Iodine on the oxygen site in Ta0.2857O0.7143 glass (avg. over sites) was studied in HSE06 (remark: this method missed its lab check; a learned potential made the glass), where its vertical level above valence band (charge 0 to +1) equals 3.31 eV and its vertical level below conduction band (charge 0 to +1) equals 1.61 eV.
Ga3AlSb4 (P-43m) was studied in r2SCAN+rVV10, where its elastic constant (C11) equals 88.1 GPa, its elastic constant (C12) equals 40.3 GPa and its elastic constant (C44) equals 43.2 GPa.
Within r2SCAN+rVV10 shifted to the HSE06 gap, Ag2PbHgBr6 (R3) is found to have a refractive index at long wavelengths of 2.24, an electronic permittivity of 5.01, a refractive index at 589 nm of 2.40, a birefringence at long wavelengths of 0.021, a birefringence at 589 nm of 0.032 and an onset of direct absorption at 1 per μm of 2.68 eV.
Within PBEsol+U, CaLa2RhO6 (P21/c) is found to have a static dielectric constant of 22.4.